First-principles data

[r2SCAN] Cs2AlF5 in Pmn21: shear modulus μ = 10.5 GPa, elastic modulus = 27.6 GPa, transverse contraction ratio = 0.31, theoretical density = 4.19 g/cm^3, bulk modulus under hydrostatic loading = 24.7 GPa, elastic anisotropy index Aᵁ = 0.13